Calculated properties

When tetragonal AlLaO$_3$ (I4/mcm, tetragonal) is calculated with r2SCAN, the CBM effective mass is 0.59 mₑ.
When monoclinic Ba$_2$MoO$_6$Sr (P2$_1$/c, monoclinic) is calculated with r2SCAN, the CBM effective mass is 1.00 mₑ.
We ran r2SCAN on monoclinic Ac$_2$AgCsF$_8$ (P2/m, monoclinic) and found that its CBM effective mass is 0.74 mₑ.
We ran r2SCAN+rVV10 on monoclinic BrCdCu$_2$I$_3$ (Cm, monoclinic) and found that its CBM effective mass is 0.26 mₑ.
When TiPdGe (F-43m) is calculated with vdW-DF2, the CBM effective mass is 1.33 mₑ.
When rhombohedral AcO$_{12}$Sb$_5$ (R$\bar{3}$m, rhombohedral) is calculated with r2SCAN, the CBM effective mass is 1.40 mₑ.
When CsKGeSeS2 (C2/m) is calculated with r2SCAN+rVV10, the CBM effective mass is 1.20 mₑ.
When tetragonal As$_2$CaSi (I$\bar{4}$2d, tetragonal) is calculated with r2SCAN, the CBM effective mass is 0.53 mₑ.